Computed values

[r2SCAN+U+rVV10 shifted to the HSE06 gap] monoclinic V3OF11 [P21]: refractive index at long wavelengths = 1.74, electronic permittivity = 3.03, refractive index at 589 nm = 1.77, birefringence at long wavelengths = 0.148, birefringence at 589 nm = 0.158, Abbe number = 31
[r2SCAN+rVV10] rhombohedral KTbS2(0001) with a monoclinic Bi2In4S9(101) overlayer: work of separation = 0.75 J/m², shortest distance across = 3.01 Å, interface dipole = 2.40 eV
[SCAN] trigonal Cd2Al2Se3Te2 [P-3m1]: calculated smallest direct gap = 1.375 eV
[r²SCAN] rhombohedral Fr3Os2O8 [R-3m]: net magnetic moment = 0.2 μB/atom
[PET-OMat-S (machine-learned potential)] tetragonal SrPtGe3 [I4mm]: formation energy = -0.6 eV/atom
[r²SCAN] cubic SrRu4P12 [Im-3]: formation energy = -0.7 eV/atom
[r2SCAN, harmonic] tetragonal Tc5Si3 [I4/mcm]: lowest optical phonon at Γ (negative if imaginary) by r2SCAN = 88 cm⁻¹, highest phonon at Γ without the LO shift by r2SCAN = 535 cm⁻¹, lowest phonon among the waves that double the cell (negative if imaginary) by r2SCAN = 71 cm⁻¹, most imaginary phonon (negative, or 0 if there is none) by r2SCAN = 0 cm⁻¹, top of the phonon spectrum by r2SCAN = 535 cm⁻¹, mean phonon frequency by r2SCAN = 230 cm⁻¹
[r²SCAN] tetragonal FeCo2SnN [P4/mmm]: elastic constant (C11) = 312 GPa, elastic constant (C12) = 141 GPa, elastic constant (C13) = 105 GPa, elastic constant (C33) = 338 GPa, elastic constant (C44) = 70.2 GPa, elastic constant (C66) = 104 GPa
[r²SCAN] orthorhombic Y3IrO7 [Cmcm]: hole mass (along c) = 2.6 m_e, hole mass (along b) = 3.8 m_e, hole mass (along a) = 7.5 m_e
[r²SCAN] Sr12RhAu6 [R-3]: plasma frequency = 1.94 eV, rms Fermi velocity = 3.35 ×10⁵ m/s, resistivity times mean free path = 46.1 ×10⁻¹⁶ Ω m², lowest plasma frequency = 1.80 eV, highest plasma frequency = 2.19 eV, resistivity times mean free path along best axis = 37.0 ×10⁻¹⁶ Ω m²
[r2SCAN+U] trigonal CsCaUBr6 [P-31c]: mean Bader basin volume (Cs) = 41.3 Å³, mean Bader basin volume (Ca) = 13.9 Å³, mean Bader basin volume (U) = 23.1 Å³, mean Bader basin volume (Br) = 44.3 Å³
[r2SCAN+U] V3O6(AsO4) [P-4m2]: shear modulus = 34 GPa, Young's modulus = 83 GPa